With r2SCAN, we obtain for rhombohedral SrGeF₆ in R-3m a lattice constant a of 7.099 Å, a lattice constant c of 6.825 Å, a density of 4.587 g/cm³ and a mean distance to the nearest neighbour of 1.912 Å.
With r2SCAN+rVV10, we obtain for MnSbSe4 in P2/m (at 300 K) a frequency below which heat is carried in 100 nm grains (50%) of 63 cm-1 and a frequency below which heat is carried in 100 nm grains (90%) of 110 cm-1.
Calculations on Mg4IrCu3 in P4/mmm with r2SCAN yield a volume of 15 Å³/atom.
With r2SCAN, we obtain for CaMg14NiO16 in Pmmm a mean spins with what they induce (Ni) of 1.93 μB.
With HSE06, we obtain for tetragonal VTl₂Br₄F₂ in I4/mmm a calculated least direct gap of 1.99 eV and a calculated band gap with spin-orbit coupling of 1.94 eV.
With r2SCAN+rVV10, we obtain for triclinic C₁₂H₁₀Br₃N₂Sb in P-1 an electron effective mass of 4.40 m_e.
Calculations on ScTiIrO6 in P-31c with r2SCAN yield a formation energy of -2.4 eV/atom.
With r2SCAN, we obtain for orthorhombic TlBe₂Hf₂ in Cmmm an interband ε2 (0.5 eV) of 34, an interband ε2 (0.75 eV) of 34, an interband ε2 (1 eV) of 27, an interband ε2 (1.25 eV) of 20, an interband ε2 (1.5 eV) of 21 and an interband ε2 (2 eV) of 17.
Calculations on rhombohedral SnY₈Ge₃Te₄ in R-3m with r2SCAN+rVV10 yield an electrons per atom (filled shells, Te 5p) of 4.6 and a band centre from the Fermi level (filled shells, Te 5p) of -3.46 eV.
With PET-OMat-S (machine-learned potential), we obtain for tetragonal In₄Sc₅Ge in P4/mmm (+3% biaxial strain in (110), no Poisson relaxation) an energy relative to the unstrained cell of 17.21 meV/atom and a mean in-plane stress, positive in tension of 3.888 GPa.
Calculations on BaCaSTe in P21/m with HSE06 yield a calculated band gap of 2.2 eV.
With r2SCAN+rVV10, we obtain for monoclinic NiGeS₃ in C2/m a volume of 20 Å³/atom.
With r2SCAN, we obtain for monoclinic V₂CaCs₂O₇ in P2₁/c an electrons per atom (filled shells, Cs 5p) of 5.9, a band centre from the valence band top (filled shells, Cs 5p) of -6.21 eV, an electrons per atom (filled shells, V 3d) of 3.0, a band centre from the valence band top (filled shells, V 3d) of -2.69 eV, an electrons per atom (filled shells, O 2p) of 4.9 and a band centre from the valence band top (filled shells, O 2p) of -1.62 eV.
With r2SCAN, we obtain for cubic Cu₃La₃Sb₄ in I-43d an electron Frohlich coupling of 0.138, an electron polaron binding of 2.3 meV, an electron polaron mass of 0.26 m_e, a hole Frohlich coupling of 0.263, a hole polaron binding of 4.5 meV and a hole polaron mass of 0.92 m_e.
Calculations on CaSn5Te6 in C2/m with r2SCAN+rVV10 yield an energy above hull of 21 meV/atom, a cohesive energy of 3.42 eV/atom, a density of 6.06 g/cm³ and a formation energy with spin-orbit coupling of -0.522 eV/atom.
Calculations on A15 V3Ir in Pm-3n with HSE06 yield a formation energy of -0.6 eV/atom.
Calculations on 2H-NiCsF₃ with r2SCAN+U shifted to the HSE06 gap yield an onset of direct absorption at 1 per μm of 6.36 eV, a calculated onset above band gap of 0.18 eV, an onset of direct absorption at 10 per μm of 7.84 eV, a direct absorption at 589 nm of 0.00 per μm and an efficiency of an ideal solar cell 0.5 μm thick by direct absorption of 0.0 %.
With r2SCAN, we obtain for a (0001) slab of hexagonal Laves phase Fe₂Ta a surface energy of 2.9 J/m2.
Calculations on tetragonal Pd₉SrAs₂ in I4₁/amd with r2SCAN yield a field gradient Vzz (Sr) of 0.85 ×10²¹ V/m², a field gradient's asymmetry (Sr) of 0.00, a quadrupole coupling size (Sr) of 6.28 MHz, a highest NQR line (Sr) of 1.05 MHz, a field gradient Vzz (As) of 5.79 ×10²¹ V/m² and a field gradient's asymmetry (As) of 0.86.
Calculations on Nb5B6 in Cmmm (+1% biaxial strain in the (001) plane) with MACE-MPA-0 (machine-learned potential) yield a volume of 11 Å³/atom.
Calculations on tetragonal TaBaKO₄ in I4mm with r2SCAN yield a formation energy of -3.0 eV/atom.
With PET-OMat-S (machine-learned potential), we obtain for rhombohedral CdRh₃Ca₂ in R-3m a lowest optical phonon at the zone centre (negative if imaginary) of 63.88 cm⁻¹.
With r2SCAN+rVV10, we obtain for Pmmn Ag3Sn(001) on Fd-3m Si(100) (remark: this method failed a lab check: work of separation) a work of separation of 1.71 J/m².
With r2SCAN, we obtain for monoclinic N₂H₈CsAgZn₄F₁₂ in Pm a volume of 10 Å³/atom.
Calculations on Mn3Si4 in I4/mmm (spins ferromagnetic) with PBEsol (remark: doubtful) yield a largest spin moment on one atom of 0.294 μB.
Calculations on monoclinic CoZnO₃ in C2/c with r2SCAN+U shifted to the HSE06 gap yield a refractive index at long wavelengths of 2.70, an electronic permittivity of 7.30, a refractive index at 589 nm of 3.17, a birefringence at long wavelengths of 0.307, a birefringence at 589 nm of 0.438 and an onset of direct absorption at 1 per μm of 1.94 eV.
Calculations on vanadium replacing Li in tetragonal Li₈N₂Te in I4₁md (on the 8b lattice site at 0, 0.15, 0.18) with HSE06 yield a transition level above valence band (+1/0) of 2.78 eV, a transition level below conduction band (+1/0) of 0.61 eV, a transition level above valence band (0/-1) of 3.25 eV and a transition level below conduction band (0/-1) of 0.14 eV.
Calculations on Nb4W5 in I4/mmm with r2SCAN yield a density of 14.28 g/cm³, an energy above competing phases of 19 meV/atom, a cohesive energy of 7.32 eV/atom and a states at Fermi level of 0.52 per eV per atom.
Calculations on orthorhombic GeP in Cmc2₁ with r2SCAN+rVV10 yield a hole mass (along c) of 0.38 m_e, a hole mass (along b) of 1.1 m_e and a hole mass (along a) of 1.2 m_e.
With PET-OMat-S (machine-learned potential), we obtain for hexagonal Ga₂FeSi in P6₃/mmc (-3.6% (0001) biaxial strain) a lowest optical phonon at the zone centre (negative if imaginary) of 102.4 cm⁻¹.
Calculations on rhombohedral Ge₂BiSbSe₆ in R3 with LDA yield a formation energy of -0.3 eV/atom.
With r2SCAN, we obtain for tetragonal Ag₂NiCr in P4mm a formation energy of 0.1 eV/atom.